Calculated properties

B1 indium monophosphide | TM | conventional cell volume (8 atoms) 162.1 Å³
Ba3Ti4Ta4O21 [C2/c] | DFT (r2SCAN) | volume of the conventional unit cell (Z = 4) 1673 Å³ | volume per atom 13.07 Å³
TiMo5N6 [C2/m] | PET-OMAD-S (machine-learned potential) | volume of the conventional unit cell (24 atoms) 233.4 Å³ | volume per atom 9.726 Å³
TaW2Si6 [C2/m] | PET-OMat-S (machine-learned potential) | unit-cell volume 252.5 Å³ | number of atoms in the cell 18 | volume per atom 14.03 Å³
GeTeSe [P21/m] | vdW-DF-cx | cell volume V (6 atoms) 156.1 Å³ | volume per atom 26.02 Å³
Ge3TiO8 [Pmmm] | WC | cell volume (12 atoms) 118.8 Å³
Zn4As5P3 [P1] | DFT (r2SCAN) | conventional cell volume 263.6 Å³ | number of formula units Z 1 | volume per atom 21.96 Å³
InRuO3 [Pnma] | SevenNet-0 (machine-learned potential) | unit-cell volume 232.6 Å³ | number of formula units Z 4 | volume per atom 11.63 Å³
ZrTaO4 [P21/c] | hybrid DFT (HSE06) | cell volume V (24 atoms) 293.3 Å³
Cu3VSe2S2 [Cmm2] | DFT-PBEsol | volume of the conventional unit cell (16 atoms) 315.5 Å³
Mg8Ag2Ga [Immm] | DFT (r2SCAN) | conventional cell volume 444.4 Å³ | number of formula units Z 2
Sc11Mg9Zn4 [Cmmm] | DFT (r2SCAN) | unit cell volume 1045 Å³ | number of atoms in the cell 48 | volume per atom 21.78 Å³
KLaZrTiO6 [P2/m] | PBE+U | volume of the unit cell (10 atoms) 133.1 Å³
V3Ni2Rh3 [Immm] | DFT (r2SCAN) | unit cell volume 203.7 Å³ | number of atoms in the cell 16 | volume per atom 12.73 Å³
SnSi2O6 [C2] | rigid-ion Morse (force field) | unit cell volume (18 atoms) 266.8 Å³ | volume per atom 14.82 Å³
Ta2NbC3 [Pmc2_1] | MACE-MPA-0 (machine-learned potential) | volume of the conventional unit cell 147.5 Å³ | number of formula units Z 2 | volume per atom 12.29 Å³
Zr6Ti4CuAg [I4/mmm] | hybrid DFT (HSE06) | cell volume 477.5 Å³ | number of atoms in the cell 24 | volume per atom 19.89 Å³
Ti2VC3 [Immm] | DFT (r2SCAN) | conventional cell volume (12 atoms) 116.2 Å³
normal spinel zinc iron oxide | DFT (r2SCAN) | volume of the unit cell 597.5 Å³ | number of formula units Z 8
Ag2PbVO4 [P-6m2] | DFT-PBEsol | unit cell volume (8 atoms) 124.1 Å³
Mg5SSe4 [Immm] | DFT (r2SCAN) | conventional cell volume (20 atoms) 398.1 Å³
germanium disulphide [Ibam] | DFT-PBEsol | unit cell volume (Z = 4) 329.6 Å³
Ac2CdO4 [Cmce] | DFT (r2SCAN) | cell volume V 476.0 Å³ | number of formula units Z 4
NbMoN [P4/nmm] | r²SCAN+SOC | volume of the conventional unit cell 74.49 Å³ | number of formula units Z 2
SnS2 [I-42d] | DFT (LDA) (remark: doubtful: it relaxed to a cell whose proportions differ from the given one's by over 8%) | volume of the unit cell 300.6 Å³ | number of formula units Z 4
SmAcO2I2 [Pmma] | DFT (r2SCAN) | unit cell volume 334.6 Å³ | number of formula units Z 2
Mg3CdZn4O8 [Pm] | DFT-PBEsol | unit cell volume 197.8 Å³ | number of formula units Z 1 | volume per atom 12.36 Å³
Hf3Se5 [P31m] | vdW-DF-cx | cell volume V (Z = 1) 209.8 Å³ | volume per atom 26.23 Å³
alpha-LiMgP | DFT-PBE | conventional cell volume (12 atoms) 217.0 Å³ | volume per atom 18.08 Å³
Sr3CaH6F2 [F-43m] | DFT (r2SCAN) | volume of the unit cell 1505 Å³ | number of formula units Z 8
Pb2CdSnS4 [R-3m] | BEEF-vdW | unit-cell volume (hexagonal axes) 612.9 Å³ | number of formula units Z 3
GaInN2 [C2/m] | PET-OMAD-S (machine-learned potential) | unit-cell volume 270.8 Å³ | number of atoms in the cell 24